DFT results

Task: estimate the AM05 result for Rb2HfBr4I2 (C2/m).
Answer: volume of the unit cell (Z = 2) 734.4 Å³

Task: estimate the r2SCAN+SOC result for Rh3Cu2 (R-3m).
Answer: volume of the unit cell (hexagonal axes, Z = 3) 194.9 Å³

Q: What does r2SCAN+rVV10 give for CaAg6Sn2 (R-3m)?
A: The volume of the unit cell (hexagonal axes, 27 atoms) is 589.1 Å³.

Q: What does r2SCAN+rVV10 give for AgNbF6 (P42/mcm)?
A: The volume of the unit cell is 227.7 Å³, the number of formula units Z is 2 and the volume per atom is 14.23 Å³.

Task: estimate the GGA-PBEsol result for ordered Ba3Sn0.5Ge0.5O (Fm-3m).
Answer: volume of the unit cell 1225 Å³, number of atoms in the cell 40 and volume per atom 30.62 Å³

Q: What does GGA-PBEsol give for Al7As2Sb5 (R3m)?
A: The volume of the unit cell (hexagonal axes) is 1147 Å³ and the number of formula units Z is 3.

Q: What does r²SCAN give for KTi3Mo10S26 (Pm)?
A: The volume of the unit cell (Z = 1) is 975.6 Å³.

Task: estimate the GGA-PBEsol result for YAgCd (C2/m).
Answer: volume of the unit cell 262.6 Å³ and number of formula units Z 4

Q: What does r²SCAN give for Sc3PbB (Pm-3m)?
A: The volume of the unit cell is 102.0 Å³ and the number of formula units Z is 1.

Q: What does r²SCAN give for CuAg2Sn (I4/mmm)?
A: The volume of the unit cell is 138.6 Å³ and the number of formula units Z is 2.

Q: What does GGA-PBEsol give for TiPdZn2 (Fm-3m)?
A: The volume of the unit cell (Z = 4) is 225.3 Å³.

Task: estimate the GGA-PBEsol result for lime (CaO).
Answer: volume of the unit cell 108.4 Å³ and number of atoms in the cell 8

Q: What does EAM (force field) give for Ag4Au5Cu (P2/m)?
A: The volume of the unit cell is 163.4 Å³ and the number of atoms in the cell is 10.

Task: estimate the r²SCAN result for Nb2RhGa3 (P63/mmc).
Answer: volume of the unit cell 182.8 Å³ and number of formula units Z 2

Q: What does r²SCAN give for Hg4S3Se (Pmm2)?
A: The volume of the unit cell is 215.1 Å³ and the number of formula units Z is 1.

Q: What does LDA give for Pt2Al (P63/mmc)?
A: The volume of the unit cell (6 atoms) is 86.33 Å³.